Calculated properties

1. Al₄GeSb₂Te (space group I-42m): r²SCAN+rVV10 volume per atom 27.8 Å3/atom
2. amorphous Hf66Si21Al13 oxynitride with 10% N: r²SCAN with HSE06's shift (remark: a learned potential made the glass) calculated Tauc gap energy ET 4.684 eV, optical constant n at 633 nm 2.013
3. SrAs (space group P-62m), substitutional C on the As site (C_As), Wyckoff 2e, x = 0, y = 0, z = 0.3: r²SCAN+rVV10 with HSE06 band edges ε(+1/0) − Ev 0.49 eV, Ec − ε(+1/0) 0.16 eV
4. Ba2FeScO6 (space group Fm-3m): r²SCAN+U and HSE06 static dielectric constant 43.8
5. C₄H₈N₃O₄As (space group P1), 2 GPa: rev-vdW-DF2 (remark: doubtful) electron band mass 2.32 mₑ
6. CoZn (space group Pmmn): PBEsol+SOC net spin moment 0.61 Bohr magnetons per atom
7. Hf8Pd3In (space group P4/mmm): DFT (r2SCAN) energy width ΔE of the hyperbolic window 0.00 eV, average interband ε₂ between 800 and 2500 nm 29
8. Co₃RhSe₈ (space group C2/m): r²SCAN+rVV10 bare intraband plasma frequency ħω_p 3.79 eV, lowest unscreened intraband plasma energy over electric-field directions 2.89 eV, lowest plasmon energy 21.60 eV, opaque-surface solar absorptance α_sol 45 %, visible light transmittance of a 10 nm film 27 %, energy width ΔE of the hyperbolic window 0.00 eV
9. MnPdAs (space group P-62m): DFT (r2SCAN) average self-force constant of Mn 55 N/m, average self-force constant of Pd 77 N/m, average self-force constant of As 128 N/m
10. (010)-oriented Sr₂Y₃Te₆ surface (space group C2/m): r²SCAN+rVV10 work function φ 3.56 eV
11. Sc₄PdAgGa₂ (space group R-3m): DFT (r2SCAN) bare plasma frequency ωpl 3.41 eV, rms band velocity at the Fermi level 4.09 ×10⁵ m/s, ρλ 19.1 ×10⁻¹⁶ Ω m², smallest intraband plasma frequency 3.40 eV, max. plasma freq. 3.43 eV, product of resistivity and electron mean free path along the most favourable axis 19.0 ×10⁻¹⁶ Ω m²
12. K3NaMoWO8 (space group P3m1), +1% uniaxial strain along [11-20]: DFT (r2SCAN) E_strained − E_unstrained 0.217 meV atom⁻¹, σ_uniaxial (tensile > 0) 0.407 GPa
13. Mo₄RuAlN₂ (space group P-6m2): DFT (PBEsol) (remark: without LO-TO splitting) highest Γ-point phonon frequency 637 1/cm
14. Ho(SeO₃)F (space group P2₁/c), calculated at 600 K: DFT (r2SCAN) frequency at 50% cumulative lattice thermal conductivity for 100 nm grains 54 1/cm, frequency at 90% cumulative lattice thermal conductivity for 100 nm grains 276 1/cm
15. Zn₂MoO₄ (space group C2/c): DFT (PBEsol) (remark: doubtful: the cell may not be fully relaxed) direction-averaged hole mass mh (harmonic mean) 0.308 mₑ
16. Cu₆InO₈ (space group Fm-3m), neutral Cu vacancy defect (v_Cu), Cu-rich: DFT (r2SCAN) ΔEf 2.62 eV
17. CaB3O3(OH)5·H2O (space group P-1), (010) surface, ending in H (out of O2H) over H, 2 O (out of O2H) and H, from the bulk band edges: hybrid DFT (HSE06) surface ionization potential (IP) 7.17 eV
18. Ba3PdSn2O9 (space group P-3m1): hybrid DFT (HSE06) calculated bandgap 1.76 eV
19. IrPdB (space group Fdd2): DFT (r2SCAN) (remark: without LO-TO splitting) highest Γ-point phonon frequency 720 1/cm
20. RhPdInSn (space group F-43m): hybrid DFT (HSE06) calculated bandgap 0.00 eV
21. Pr₃WO₆Cl₃ (space group P6₃/m): DFT (r2SCAN) (remark: 4f levels left out) hull distance 0.0 meV atom⁻¹, mass per unit volume 6.55 g/cc, DFT+SOC formation energy -3.104 eV/atom
22. AuSiAs (space group R3m), uniaxial strain ∥ [11-20]: +3%, transverse dimensions constant: DFT (r2SCAN) static dielectric constant 11.5
23. Ag₇SbSe₆ (space group R3): hybrid DFT (HSE06) calculated band-gap energy (incl. SOC) 0.00 eV
24. UWB₄ (space group Cmmm): DFT (r2SCAN) C44 235 GPa, C55 234 GPa, C66 217 GPa